First-principles data

According to r2SCAN+SOC, C₁₂H₈F₃N₃O (space group P1̄) has an energy separation of the spin-split valence bands of 0.00 meV, a linear spin-splitting coefficient for holes of 0.00 eV Å, a SOC-induced conduction-band spin splitting of 0.00 meV and a CB spin-splitting coefficient α of 0.00 eV Å.
At the r2SCAN+U+rVV10 level, NaFe₂(SO₃)₂(OH)·H₂O (space group P1̄) shows an effective electron mass in the a direction of 1.7 m₀.
At the r²SCAN level, Co₆TaSc₅ (space group Immm) shows a scandium 3d density of states at the Fermi energy per eV per scandium atom of 0.22, a tantalum 5d density of states at the Fermi energy per eV per tantalum atom of 0.46 and a cobalt 3d density of states at the Fermi energy per eV per cobalt atom of 0.15.
According to r²SCAN, AlIr₂ZrLa (space group I4̄m2) has a Vzz(La) of 10.6 ×10²¹ V/m², a quadrupole asymmetry parameter for lanthanum of 0.00, a La NQCC (absolute value) of 53.0 MHz, a highest zero-field quadrupole resonance frequency of the La nuclei of 11.4 MHz, a Vzz(Zr) of 6.18 ×10²¹ V/m² and a quadrupole asymmetry parameter for zirconium of 0.00.
At the r²SCAN level, Ba4Ga6Al8SiGe (space group I-42m) shows an enthalpy of mixing ΔH_mix from the P4̄m2 end members Ba₂Ga₃Al₄Ge and Ba₂Ga₃Al₄Si of -0.426 meV/atom.
At the r2SCAN+rVV10 level, Ca3Cu2 (space group Cmc21) shows an ε1 at 633 nm of -10 and an imaginary part of the dielectric function at 633 nm of 6.4.
At the r²SCAN level, TiAuS₂ (space group P6₃/mmc) shows a S NQCC (absolute value) of 9.94 MHz and a highest zero-field quadrupole resonance frequency of the S nuclei of 4.97 MHz.
At the HSE06+SOC level, SnHfS₃ (space group Pnma) shows a relaxation-time-normalized electrical conductivity of the undoped crystal parallel to the a axis at 900 K of 0.00018 ×10¹⁸ per Ω m s, a conductivity-to-relaxation-time ratio (undoped, b direction, 900 K) of 0.00064 ×10¹⁸ per Ω m s and an intrinsic σ/τ along c at 900 K of 0.00010 ×10¹⁸ per Ω m s.